Formula & Space group & Method & Remark & Calculated bandgap [eV] \\
\hline
CaZn9In2 & R-3m & DFT-r2SCAN & - & 0.0 \\
triclinic C8H14CoO12 & P-1, No. 2 & DFT-HSE06 & - & 3.1 \\
triclinic C28H16Cd2N4O8 & P-1, No. 2 & DFT-HSE06 & - & 3.5 \\
full-Heusler Fe2NbAl & Fm-3m, No. 225 & DFT-HSE06 & - & 1.2 \\
monoclinic Tl3Y2SbS6 & C2/m, No. 12 & DFT-HSE06 & - & 1.4 \\
cubic TbH3 & Pm-3n, No. 223 & DFT-r2SCAN & 4f levels left out & 0.7 \\
trigonal Rb3CrV2O8 & P-3m1, No. 164 & DFT-HSE06 & - & 4.0 \\
monoclinic GdIBr & Pm, No. 6 & DFT-HSE06 & - & 1.1 \\